Computed values

Compound  Symmetry  System  Theory  Remark  Surface energy per unit area [J/m2]
BaO11Ta2V2  #166  (0001) face, half a plane of Ba termination above O  DFT (r2SCAN)  -  0.56
SnSi8C  R3m  (11-20) surface, 3.8 Å film  hybrid DFT (HSE06)  doubtful: it includes the strain energy of another functional's geometry  0.71
LiScSeS  P3m1  (10-11) surface  r²SCAN+rVV10  -  0.67
HfO12Rb2Te3  #166  (21-31) face  DFT (r2SCAN)  may be polar  1.19